Simulation summary

* RbBiCr4O14 [P21/c, no. 14], bismuth-site vacancy: r2SCAN with HSE06 band edges ZPL (e⁻ capture at q = +1) 1.83 eV, lattice reorganization energy λ (e⁻ capture, initial q = +1) 1.02 eV, E_em (radiative e⁻ capture, initial charge +1) 0.81 eV, spectral width of the emission at T = 300 K (e⁻ capture, initial q = +1) 0.60 eV
* VFe6Al [P4/mmm]: r²SCAN μ_0M 1.55 T, spin polarization P at the Fermi energy -31 %
* Au3Ni2In [P-6m2]: r²SCAN electronic density of states near the Fermi level (within about 0.2 eV) 0.584 states/eV per atom
* Y2NiIrGa4 [Amm2]: r²SCAN average volume per atom 18 Å3/atom
* aluminum orthovanadate [F-43m, no. 216], +1% biaxial strain in the (001) plane: HSE06 average volume per atom 21 Å3/atom
* Ti10Ge7 [P-31m, no. 162]: r²SCAN average Bader charge of Ti 1.17 e, average Bader charge of Ge -1.67 e
* Sr2CaMgPb2 [Pmc21], 1 + 1 superlattice: PBEsol formation energy from the elements -0.6 eV per atom
* ZnC4N2H4I2 [P21/m, no. 11]: r2SCAN+rVV10 formation energy from the elements -0.2 eV per atom
* film of orthorhombic CaTi2O4 (021) on zinc-blende AlSb (110): r2SCAN+rVV10 (remark: this method failed a lab check: work of separation) work of separation (WoS) 1.64 J/m²
* Sn5S2SeTe2 [R-3m, no. 166]: PET-MAD-S 1.6 (machine-learned potential) Hill-averaged shear modulus G_H 23.47 GPa, Young's modulus (Voigt–Reuss–Hill average) 60.02 GPa, elastic stiffness c11 75.42 GPa, elastic stiffness c12 26.97 GPa, elastic stiffness c13 35.05 GPa, elastic stiffness c33 62.47 GPa
* Ca2AgAu [P21/m]: r²SCAN plasma energy 4.42 eV, root-mean-square Fermi velocity 5.50 ×10⁵ m/s, interconnect figure of merit ρλ 15.6 ×10⁻¹⁶ Ω m², smallest principal plasma frequency 3.81 eV, largest principal plasma frequency 5.32 eV, ρλ product along the best axis 11.4 ×10⁻¹⁶ Ω m²
* hafnium(IV) silicate [I41/amd, no. 141], hafnium-site vacancy: HSE06 metastable (0/-) level relative to the valence band maximum 1.98 eV, metastable (0/-) level's depth below the conduction band minimum 5.27 eV, metastable (-/2-) level relative to the valence band maximum 1.55 eV, metastable (-/2-) level's depth below the conduction band minimum 5.69 eV, metastable (2-/3-) level relative to the valence band maximum 2.33 eV, metastable (2-/3-) level's depth below the conduction band minimum 4.91 eV